DFT results

r2SCAN with hybrid band edges predicts that amorphous Tb0.7Ba0.3O0.98N0.25 on 4H-SiC (remark: a learned potential made the glass; 4f levels left out) has a hole injection barrier of 0.16 eV.

r2SCAN with HSE06 band edges gives the crystalline NbTaC2–amorphous Al2O3 interface (remark: a learned potential made the glass; doubtful) a hole injection barrier of 4.309 eV.

r2SCAN with HSE06 band edges predicts that the Fe3Ir–amorphous HfO2 interface (remark: a learned potential made the glass; doubtful) has a hole injection barrier of 3.507 eV.

r2SCAN with HSE06 band edges predicts that the crystalline NbTc–amorphous ZrO2 interface, with 7 interfacial O atoms per nm² (remark: a learned potential made the glass; doubtful) has a hole injection barrier of 3.611 eV.

r2SCAN with HSE06 band edges predicts that the largely disordered Sc3Ir–amorphous Al2O3 interface, with 4.5 interfacial O atoms per nm² (remark: a learned potential made the glass; doubtful) has a hole injection barrier of 5.174 eV.

r2SCAN with hybrid band edges predicts that amorphous Ti0.7Hf0.3O2 on Si (remark: a learned potential made the glass; this method failed its lab check) has a hole injection barrier of 3.501 eV.

r2SCAN with HSE06 band edges gives the Sb3Fe–amorphous SiO2 interface (remark: a learned potential made the glass; doubtful) a hole injection barrier of 4.826 eV.

r2SCAN with HSE06 band edges predicts that the CoZn–amorphous ZrO2 interface (remark: a learned potential made the glass; doubtful) has a hole injection barrier of 4.08 eV.

r2SCAN with HSE06 band edges predicts that the crystalline W3MoN4–amorphous ZrO2 interface, with 4.5 interfacial O atoms per nm² (remark: a learned potential made the glass; doubtful) has a hole injection barrier of 3.235 eV.

r2SCAN with HSE06 band edges predicts that the InTi–amorphous HfSiO4 interface (remark: a learned potential made the glass; doubtful) has a hole injection barrier of 4.65 eV.

r2SCAN with HSE06 band edges predicts that the crystalline V3Nb–amorphous ZrO2 interface, with 7 interfacial O atoms per nm² (remark: a learned potential made the glass; doubtful) has a hole injection barrier of 3.924 eV.

r2SCAN with HSE06 band edges predicts that the crystalline Zr3HfC4–amorphous Al2O3 interface (remark: a learned potential made the glass; doubtful) has a hole injection barrier of 3.804 eV.